Crystal  Space group  Case  Method  Result
Mg2AgGaAl  P2_1/m  -  r²SCAN  resistivity times mean free path along worst axis 24.1 ×10⁻¹⁶ Ω m²
Mn2(HPO3)F2  Pnma  -  r2SCAN+U  vibrational free energy (50 K) 91 meV/atom; vibrational free energy (100 K) 89 meV/atom; vibrational free energy (200 K) 80 meV/atom; vibrational free energy (298 K) 63 meV/atom; vibrational free energy (600 K) -20 meV/atom; vibrational free energy (1000 K) -183 meV/atom
Ca6SnO8  Fm-3m  N substitutional on O (NO), site 24e at 0.22 0 0, in the growth that favours it most  r2SCAN with HSE06 band edges  formation energy with Fermi level at valence band top (charge +2) 1.48 eV; formation energy with Fermi level at valence band top (charge +1) 2.08 eV; formation energy with Fermi level at valence band top (charge 0) 3.39 eV; formation energy with Fermi level at valence band top (charge -1) 5.95 eV
ordered Cd0.5Zn0.5Te  Pmm2  -1% biaxial strain in the (001) plane  bond-order (force field)  lowest optical phonon at the zone centre (negative if imaginary) 35.04 cm⁻¹